Simulation summary

Task: estimate the HISS result for rhombohedral AgCuF6 [R-3].
Answer: elastic Debye temperature 381.2 K

Task: estimate the r²SCAN+U result for monoclinic AgMnAs2O7 [C2].
Answer: distance to the next valence band of its spin 0.08 eV

As measured, the (111) surface of BaF2 (Fm-3m) has a surface energy of 0.28 J/m² ((111) face, extrapolated to 0 K, cleavage or contact angle).
Task: estimate the r²SCAN result for the (111) face of frankdicksonite (BaF2).
Answer: surface energy 0.35 J/m²

Task: estimate the r²SCAN result for orthorhombic Ni4AgIn [Cmmm].
Answer: formation energy 0.11 eV per atom

Task: estimate the r²SCAN result for cubic perovskite BaNbO3 (species: O2).
Answer: energy to give off O2 9.93 eV per molecule and mass that the first step gives off as O2 3.8 %

Task: estimate the r²SCAN+rVV10 result for K7O2I3 [Cmmm].
Answer: mean Bader charge (K) 0.79 e, mean Bader charge (O) -1.52 e and mean Bader charge (I) -0.83 e

Q: What does r²SCAN give for rhombohedral NdAu3Al7 [R-3c]?
A: The mean interband ε2 from 800 to 2500 nm is 26.

Q: What does r²SCAN+rVV10 with HSE06 band edges give for Zn-site Pr (Pr_Zn) in orthorhombic ordered Mg0.5Zn0.5Se [Pmn21] (remark: 4f levels left out)?
A: The transition level above valence band (+1/0) is 2.92 eV, the transition level below conduction band (+1/0) is 0.09 eV, the transition level above valence band (0/-1) is 3.01 eV and the transition level below conduction band (0/-1) is 0.00 eV.